MgZn$_{3}$Si$_{4}$As$_{8}$ (P1, No. 1) by r2SCAN+rVV10 => cell volume V 348.3 Å³, number of formula units Z 1, volume per atom 21.77 Å³